Calculated properties

When MnRu3 [Pmmm] is calculated with rSCAN (remark: doubtful), the conventional cell volume (4 atoms) is 54.08 Å³ and the volume per atom is 13.52 Å³.
We ran PBE+D3(BJ) on ordered GaTe0.5Se0.5 [No. 187] and found that its conventional cell volume (8 atoms) is 217.9 Å³.